Calculated properties

Formula	Space group	Theory	Result
tetragonal Bi₂MgO₄	P4₂/mbc	DFT (r2SCAN)	E above hull 10 meV atom⁻¹; cohesive energy 4.28 eV per atom; volumetric mass density 7.43 g cm⁻³; formation energy per atom including spin-orbit coupling -1.651 eV per atom
monoclinic YPuBr₆	C2	r2SCAN+rVV10	E above hull 25 meV atom⁻¹; cohesive energy 4.13 eV per atom; volumetric mass density 4.75 g cm⁻³; formation energy per atom including spin-orbit coupling -1.992 eV per atom
monoclinic CsEu₂I₅	P2₁/c	r2SCAN+rVV10	E above hull 0.0 meV atom⁻¹; cohesive energy 3.47 eV per atom; volumetric mass density 5.50 g cm⁻³; formation energy per atom including spin-orbit coupling -1.847 eV per atom
monoclinic Na₂Ni₂RuO₆	C2/m	r2SCAN+U	E above hull 45 meV atom⁻¹; volumetric mass density 4.84 g cm⁻³